DFT results

[r²SCAN+rVV10] monoclinic CuGa₂ITe₃ [Cm]: unit cell volume (Z = 2) = 423.6 Å³, volume per atom = 30.26 Å³
[rigid-ion Morse (force field)] Mg3Zn5O8 [P3m1]: unit cell volume = 188.6 Å³, number of formula units Z = 1
[PET-MAD (a learned potential that was trained on r²SCAN), at its own relaxed structure and not DFT's] L12 Pt₃Sc: unit cell volume (Z = 1) = 63.08 Å³
[r2SCAN] trigonal BBrO₃Sn₂ [P321]: unit cell volume (Z = 1) = 136.5 Å³